Simulation summary

According to PBEsol, with HSE06's band energies, zinc blende BeTe has an acoustic phonons' share of the electrons' resistance, to the nearest 5% of 40 %, a momentum relaxation time of electrons of 120 fs, an electron mobility from full matrix elements, along the best axis of 600 cm²/(V s), a size of the Seebeck coefficient with 10¹⁸ electrons per cm³, by that model of 420 μV/K, an electrons' density-of-states mass on HSE06's bands of 0.92 mₑ and an acoustic phonons' share of the holes' resistance, to the nearest 5% of 35 %. At the PBEsol, with HSE06's band energies level, cubic CdS [F4̄3m] shows an acoustic phonons' share of the electrons' resistance, to the nearest 5% of 0.00 %, a momentum relaxation time of electrons of 48 fs, an electron mobility from full matrix elements, along the best axis of 470 cm²/(V s), a size of the Seebeck coefficient with 10¹⁸ electrons per cm³, by that model of 230 μV/K, an electrons' density-of-states mass on HSE06's bands of 0.17 mₑ and a weighted electron mobility, the mobility times the density-of-states mass to the power 3/2 of 33 cm²/(V s). According to PBEsol, with HSE06's band energies, Ca₆SnO₈ [Fm3̄m] has an acoustic phonons' share of the electrons' resistance, to the nearest 5% of 0.00 %, a momentum relaxation time of electrons of 30 fs, an electron mobility from full matrix elements, along the best axis of 120 cm²/(V s), a size of the Seebeck coefficient with 10¹⁸ electrons per cm³, by that model of 330 μV/K, an electrons' density-of-states mass on HSE06's bands of 0.41 mₑ and a weighted electron mobility, the mobility times the density-of-states mass to the power 3/2 of 32 cm²/(V s).